First-principles data

* Mn [Im-3m]: BLYP (remark: not the ground state) cell volume V (2 atoms) 22.76 Å³
* CuNi [P-6m2]: EAM (force field) volume of the conventional unit cell 23.05 Å³, number of atoms in the cell 2, volume per atom 11.53 Å³
* WNb [R-3m]: vdW-DF-cx unit cell volume (hexagonal axes, Z = 3) 102.7 Å³
* Sn3HfO8 [Pmmm]: MACE-MPA-0 (machine-learned potential) cell volume (Z = 1) 151.4 Å³